Computed values

S1 Sn4 Te3 [R-3m] was studied in r²SCAN+SOC, where its cell volume V (hexagonal axes) equals 722.6 Å³ and its number of formula units Z equals 3. C1 Ge7 [P-43m] was studied in DFT (PBE), where its unit-cell volume equals 164.5 Å³, its number of formula units Z equals 1 and its volume per atom equals 20.57 Å³. Within r²SCAN+rVV10, Bi2 K1 Pt2 [P21/m] is found to have a unit cell volume of 254.0 Å³ and a number of atoms in the cell of 10. Within DFT (LDA), As3 Ga4 In2 Sb3 [P3m1] is found to have a conventional cell volume of 320.9 Å³ and a number of formula units Z of 1. Within DFT (PBEsol), Ag6 N5 Ta12 [C2/m] is found to have a cell volume (Z = 2) of 672.5 Å³. Within GFN1-xTB (tight binding), ordered Mo0.5W0.5S2 [P-6m2] (remark: doubtful: it relaxed to a cell whose proportions differ from the given one's by over 8%) is found to have a unit cell volume (6 atoms) of 103.8 Å³. ordered Mg0.6Cd0.2Hg0.2Se0.2Te0.8 [Cm] was studied in GAM, where its conventional cell volume (20 atoms) equals 707.7 Å³ and its volume per atom equals 35.38 Å³. InGaO3 [R3c] was studied in DFT (r2SCAN), where its unit cell volume (hexagonal axes) equals 329.7 Å³ and its number of formula units Z equals 6.